Calculated properties

We ran HSE06 on rhombohedral ordered Mg0.5Cd0.25Zn0.25Se (R3m) (on the lattice of Mg2CdZnS4) (remark: without LO-TO splitting) and found that its highest zone-center phonon frequency is 383 cm-1.

We ran HSE06 on monoclinic ordered In0.5Ga0.5As0.25Sb0.25P0.5 (Pm) (at 1 GPa) (remark: without LO-TO splitting) and found that its highest zone-center phonon frequency is 366 cm-1.

When tetragonal Br4Cs4FrH (I4/m) (-1.5% uniaxial strain along [100]) is calculated with PBEsol (remark: without LO-TO splitting), the highest zone-center phonon frequency is 420 cm-1.

We ran PET-MAD-S 1.6 (machine-learned potential) on tetragonal Pt4Ti3 (I4/mmm) (-0.8% uniaxial strain along [100]) (remark: without LO-TO splitting) and found that its highest zone-center phonon frequency is 249 cm-1.